DFT results

| compound | space group | system | method | result |
|---|---|---|---|---|
| Yb2Co3O8 | C2 | - | r2SCAN+U | O 2p PDOS per atom integrated over occupied states 4.9; oxygen 2p band centre (filled states only, valence band top at zero) -3.19 eV |
| Cd2ZnSeTe2 | I-4m2 | [001], [100] shear strain component = +1.2% | PET-OMat-S+D3(BJ) (machine-learned potential) | lowest zone-center optical phonon frequency (negative if imaginary) 35.26 cm-1 |